DFT results

BaSi2 (P6/mmm)
functional: DFT (r2SCAN)
unit cell volume: 75.13 Å³
number of formula units Z: 1

scheelite-type BaMoO4 (I41/a, no. 88)
functional: DFT (PBEsol)
unit cell volume: 395.2 Å³
number of formula units Z: 4

Co3Fe6LuY2 (R-3m, no. 166)
functional: SevenNet-0 (machine-learned potential)
unit cell volume (hexagonal axes, 36 atoms): 539.9 Å³

Li3Ni2O6Ru (C2/m, no. 12)
functional: r²SCAN+U
unit cell volume (24 atoms): 217.7 Å³

LiErTe2 (P3m1)
functional: r²SCAN+rVV10
unit cell volume: 122.0 Å³
number of atoms in the cell: 4

Nb3CoC (Cmcm)
functional: DFT (r2SCAN)
unit cell volume: 284.6 Å³
number of atoms in the cell: 20

As4S3Te3 (C2/m)
functional: PBE+D3(BJ)
unit cell volume: 480.9 Å³
number of formula units Z: 2
volume per atom: 24.04 Å³

Sn (R-3m, no. 166)
functional: optB86b-vdW
unit cell volume (hexagonal axes): 244.6 Å³
number of atoms in the cell: 9

SbSc5Te4 (I4/m, no. 87)
functional: DFT (PBEsol)
unit cell volume: 489.1 Å³
number of formula units Z: 2

ordered Sn0.625Si0.375 (P3m1, no. 156)
functional: DFT (r2SCAN)
unit cell volume: 233.3 Å³
number of atoms in the cell: 8
volume per atom: 29.16 Å³

LuNi4Sb4Y3 (P-43m, no. 215)
functional: DFT (LDA)
unit cell volume: 235.7 Å³
number of formula units Z: 1
volume per atom: 19.64 Å³

AlSc (R-3m, no. 166)
functional: DFT (PBEsol)
unit cell volume (hexagonal axes): 112.4 Å³
number of formula units Z: 3

V4Zn5 (I4/mmm)
functional: DFT (LDA)
unit cell volume (18 atoms): 229.9 Å³

GaLiNiZn (F-43m, no. 216)
functional: DFT (r2SCAN)
unit cell volume: 196.6 Å³
number of atoms in the cell: 16
volume per atom: 12.29 Å³

Ge2InSbTe5 (P3m1, no. 156)
functional: rVV10
unit cell volume: 279.4 Å³
number of formula units Z: 1

AgAu5In2 (I4/mmm)
functional: HISS
remark: doubtful: it relaxed to a cell whose proportions differ from the given one's by over 8%
unit cell volume: 292.9 Å³
number of formula units Z: 2
volume per atom: 18.31 Å³

CrCu2Te4 (I-42m, no. 121)
functional: r²SCAN+rVV10
unit cell volume: 368.8 Å³
number of atoms in the cell: 14

PtSiSn2Sr (I4mm, no. 107)
functional: PET-OMat-S (machine-learned potential)
unit cell volume: 238.9 Å³
number of atoms in the cell: 10

NaCl-type BrNa
functional: DFT (PBEsol)
unit cell volume: 207.6 Å³
number of atoms in the cell: 8

LiTl2TiCl6 (P-3m1)
functional: DFT (r2SCAN)
unit cell volume: 254.0 Å³
number of atoms in the cell: 10

Cu2MgSSe3Si (Pmn21, no. 31)
functional: r²SCAN+rVV10
unit cell volume (Z = 2): 333.4 Å³

Cu4Si4Y3 (Immm, no. 71)
functional: DFT (r2SCAN)
unit cell volume (22 atoms): 368.4 Å³

half-Heusler CoMnSb
functional: MACE-MPA-0 (machine-learned potential)
unit cell volume: 201.8 Å³
number of atoms in the cell: 12

SbB3O6 (Cc)
functional: DFT (r2SCAN)
unit cell volume (40 atoms): 628.0 Å³

Al2Se4Te (C2/m, no. 12)
functional: rVV10
unit cell volume: 379.6 Å³
number of atoms in the cell: 14

ordered ScGa0.5Al0.5O3 (R-3, no. 148)
functional: hybrid DFT (HSE06)
unit cell volume (hexagonal axes, 30 atoms): 306.9 Å³

ordered In0.4Ga0.6As0.8Sb0.2 (I-4m2, no. 119)
functional: DFT (r2SCAN)
unit cell volume: 523.1 Å³
number of atoms in the cell: 20
volume per atom: 26.15 Å³

GaHf2Ni2 (Cmmm, no. 65)
functional: DFT (r2SCAN)
unit cell volume: 159.1 Å³
number of atoms in the cell: 10

OZn (P3m1, no. 156)
functional: r²SCAN+D3(BJ)-ATM
unit cell volume: 140.7 Å³
number of formula units Z: 6

IK3O (P4/mmm, no. 123)
functional: hybrid DFT (HSE06)
unit cell volume: 151.5 Å³
number of formula units Z: 1
volume per atom: 30.30 Å³

BaGe3MnO9 (P-6c2, no. 188)
functional: PBE+U
unit cell volume: 412.2 Å³
number of formula units Z: 2

AlSbSeTe2 (R3m, no. 160)
functional: PBE+D3(BJ)
unit cell volume (hexagonal axes, Z = 3): 402.3 Å³
volume per atom: 26.82 Å³